Calculated properties

trigonal CsTiO6I (space group P312), -3% biaxial (0001) strain at constant perpendicular cell length
functional: MACE-MPA-0+D3(BJ) (machine-learned potential)
energy difference ΔE with respect to the unstrained lattice: 20.25 meV per atom
average of the two in-plane principal stresses (tension taken as positive): -6.508 GPa

monoclinic lanthanum nickel manganese oxide (space group P21/c)
functional: r²SCAN+U shifted to the HSE06 gap
static index of refraction (electronic only): 2.38
optical dielectric constant: 5.64
RI at 589 nm: 2.52
long-wavelength birefringence: 0.030
birefringence value (Δn) at λ = 589 nm: 0.035
Abbe number: 11

monoclinic Sr2Mo2CP2 (space group C2/m), +2% (100) biaxial strain
functional: DFT (LDA)
DOS within ~0.2 eV of EF: 0.728 states/eV per atom

monoclinic CuBS2 (space group P21)
functional: r²SCAN + spin-orbit coupling
remark: The undoped crystal's own electrons and holes change the coefficient by 10 μV/K or more up to 10¹⁸ per cm³ at 900 K, and the second set's often at heavier doping and lower temperature too. Those values hang on the gap, and on giving electrons and holes the same relaxation time. r2SCAN usually makes a gap too narrow. HSE06 gives these bands a gap of 1.96 eV
undoped electrical conductivity over relaxation time along the best-conducting direction at 600 K: 0.00027 ×10¹⁸ per Ω m s
undoped electrical conductivity over relaxation time along the best-conducting direction at 900 K: 0.023 ×10¹⁸ per Ω m s
undoped conductivity-to-relaxation-time ratio in the second most conductive principal direction at 600 K: 0.00016 ×10¹⁸ per Ω m s
undoped conductivity-to-relaxation-time ratio in the second most conductive principal direction at 900 K: 0.012 ×10¹⁸ per Ω m s
undoped electrical conductivity over relaxation time along the third principal axis at 600 K: 8.2e-05 ×10¹⁸ per Ω m s
undoped electrical conductivity over relaxation time along the third principal axis at 900 K: 0.0061 ×10¹⁸ per Ω m s

monoclinic Ti3Nb4Mo2 (space group C2/m)
functional: DFT (r2SCAN)
remark: metallic, and in good metals electrons carry most of the heat
B/G: 4.46
longitudinal sound velocity: 5.26 km/s
shear wave velocity: 2.18 km/s
average acoustic velocity: 2.47 km/s
θ_Debye: 286 K
κL,min: 0.81 W/mK

monoclinic CuNbO3 (space group P2), non-spin-polarized
functional: DFT (r2SCAN)
E_f: -2.2 eV/atom

NaVSi2O6 pyroxene
functional: r²SCAN+U and HSE06
total (electronic + ionic) dielectric constant: 8

La3ScIn4 (space group P4/mmm)
functional: DFT (r2SCAN)
net magnetic moment μ: 0.0 Bohr magnetons per atom

Mg2Ru5SiP2 (space group P4/mbm)
functional: DFT (r2SCAN)
reflectance at a wavelength of 450 nm: 43 %
reflectance at a wavelength of 550 nm: 43 %
reflectance at a wavelength of 633 nm: 41 %
reflectance at a wavelength of 650 nm: 41 %

tetragonal Sr2CuAgN (space group P4/mmm)
functional: DFT (r2SCAN)
reflectance at a wavelength of 450 nm: 42 %
reflectance at a wavelength of 550 nm: 42 %
reflectance at a wavelength of 633 nm: 36 %
reflectance at a wavelength of 650 nm: 35 %

Pm-3m SrTiO3(100)/I-42m Cu2ZnSiTe4(001) heterojunction
functional: r²SCAN+rVV10 with HSE06 band edges
valence band step from Cu2ZnSiTe4 to SrTiO3: -2.00 eV
conduction band step from Cu2ZnSiTe4 to SrTiO3: 0.455 eV

monoclinic C10H16Br4Se (space group C2/c)
functional: r²SCAN+rVV10
EFG Vzz (Se): 35.4 ×10²¹ V/m²
η of the EFG at Se: 0.89

orthorhombic ZrRuZn2 (space group Pmmn)
functional: DFT (r2SCAN)
EFG Vzz (Zr): 5.70 ×10²¹ V/m²
η of the EFG at Zr: 0.17
modulus of the zirconium nuclear quadrupole coupling e²Qq/h: 24.2 MHz
position of the highest-frequency peak in the zirconium NQR spectrum: 7.23 MHz
EFG Vzz (Ru): 5.83 ×10²¹ V/m²
η of the EFG at Ru: 0.03

rhombohedral YMg3Ni7Rh (space group R3m)
functional: DFT (r2SCAN)
net magnetic moment μ: 0.2 Bohr magnetons per atom

cubic MgIr2Ga (space group Fm-3m)
functional: DFT (r2SCAN)
reflectance at a wavelength of 450 nm: 45 %
reflectance at a wavelength of 550 nm: 45 %
reflectance at a wavelength of 633 nm: 42 %
reflectance at a wavelength of 650 nm: 41 %

triclinic C5H6ClN3O2 (space group P-1)
functional: r²SCAN+rVV10
energy above hull (E_hull): 444 meV per atom
energy of cohesion: 4.49 eV/atom
density: 1.74 g/cm^3

cubic ordered Hg0.25Cd0.75Te (space group P-43m), Hg monovacancy
functional: r²SCAN+rVV10 with HSE06 band edges
remark: further charges may be stable
zero-phonon line for electron capture in charge state -1: 0.78 eV
reorganization energy for electron capture by the q = -1 defect: 0.39 eV
average vibrational quantum for electron capture by a centre of charge -1: 9 meV
lower bound on the electron–phonon coupling strength (Huang–Rhys S) for electron capture at defect charge -1: 41.6
classical ΔEb for nonradiative electron capture at charge -1: 0.10 eV
photoluminescence peak energy for radiative recombination of a conduction-band electron with the defect in charge state -1: 0.40 eV

Pd2PtAu8 (space group C2/m)
functional: DFT (r2SCAN)
E_f: -0.1 eV/atom

tetragonal cadmium diarsenide (space group I4122), free holes
functional: HSE06 + spin-orbit coupling
S at carrier concentration 1e+18 cm⁻³ and T = 300 K: 474 uV/K
S at carrier concentration 1e+19 cm⁻³ and T = 300 K: 297 uV/K
S at carrier concentration 1e+20 cm⁻³ and T = 300 K: 161 uV/K
S at carrier concentration 1e+21 cm⁻³ and T = 300 K: 42 uV/K

monoclinic SrAg2IrCl8 (space group P2/m)
functional: r²SCAN+rVV10
E_f: -1.2 eV/atom

tetragonal Rb2ZnGeSe4 (space group P42/mcm)
functional: PBEsol+D3(BJ)
remark: doubtful: it includes the strain energy of another functional's geometry
E_f: -0.7 eV/atom

tetragonal GeVO4 (space group I-4)
functional: r²SCAN+U
saturation magnetisation μ_0M_s: 0.11 T

tetragonal MnZn (space group P4/nmm)
functional: DFT (r2SCAN)
⟨V_Bader⟩(Mn): 13.8 Å^3
⟨V_Bader⟩(Zn): 14.8 Å^3

monoclinic CrSnS2 (space group P21/m)
functional: r²SCAN+rVV10
net magnetic moment μ: 0.0 Bohr magnetons per atom